r2SCAN+U predicts that rhombohedral NiFe<sub>2</sub>(PO<sub>4</sub>)<sub>3</sub> (space group R-3c) has a vibrational entropy (50 K) of 18 J/(mol K), a vibrational entropy (100 K) of 74 J/(mol K), a vibrational entropy (200 K) of 198 J/(mol K), a vibrational entropy (298 K) of 306 J/(mol K), a vibrational entropy (600 K) of 553 J/(mol K) and a vibrational entropy (1000 K) of 763 J/(mol K). r2SCAN+U gives rhombohedral Sr<sub>3</sub>Fe<sub>2</sub>(SeO<sub>3</sub>)<sub>6</sub> (space group R-3c) a vibrational entropy (50 K) of 58 J/(mol K), a vibrational entropy (100 K) of 191 J/(mol K), a vibrational entropy (200 K) of 450 J/(mol K), a vibrational entropy (298 K) of 652 J/(mol K), a vibrational entropy (600 K) of 1085 J/(mol K) and a vibrational entropy (1000 K) of 1438 J/(mol K). r2SCAN+rVV10 predicts that ZrSn2Se4 (space group Pbam) has a vibrational entropy (50 K) of 58.8 J/(mol K), a vibrational entropy (100 K) of 131.6 J/(mol K), a vibrational entropy (200 K) of 235.2 J/(mol K), a vibrational entropy (298 K) of 301.0 J/(mol K), a vibrational entropy (600 K) of 420.7 J/(mol K) and a vibrational entropy (1000 K) of 509.6 J/(mol K). DFT (r2SCAN) gives monoclinic Ca<sub>2</sub>Ru<sub>3</sub>O<sub>8</sub> (space group C2/m) a vibrational entropy (50 K) of 13 J/(mol K), a vibrational entropy (100 K) of 53 J/(mol K), a vibrational entropy (200 K) of 150 J/(mol K), a vibrational entropy (298 K) of 239 J/(mol K), a vibrational entropy (600 K) of 434 J/(mol K) and a vibrational entropy (1000 K) of 592 J/(mol K).